## Cr16O25 (space group P-3)
r2SCAN+U results
net magnetic moment: 0.00 μB per atom

## Mg5MnAu6 (space group Immm)
r2SCAN results
calculated band gap with spin-orbit coupling: 0.00 eV

## La8CoGa2 (space group C2/m)
r2SCAN results
site moments (Co): 1.41 μB

## Al5W2Ti (space group P4/mmm)
optB88-vdW results
volume: 15.4 Å³ per atom